## CsVCl3 (No. 194)
DFT-PBEsol results
remark: other calculations of this phase find no net moment
net magnetic moment: 2.4 μB per formula unit

## NaTl4In5Se10 (No. 87)
r²SCAN+rVV10 results
total magnetic moment per formula unit: 0.00 μB

## Fe4Ni (No. 87)
DFT-PBE results
total spin moment: 11.09 μB/formula unit

## Nb2CH (P3m1)
DFT-r2SCAN results
magnetic moment: 0.00 μB/formula unit

## RbN (No. 47)
DFT-r2SCAN results
net moment m per formula unit: 0.00 μB

## BaRu2B2 (No. 139)
DFT-r2SCAN results
net moment: 0.00 μB/formula unit

## Ca2TiSnGe2O10 (No. 2)
DFT-r2SCAN results
net moment: 0.00 μB/formula unit

## Sc2RuZn3 (No. 166)
r²SCAN+rVV10 results
total magnetic moment: 0.00 μB per formula unit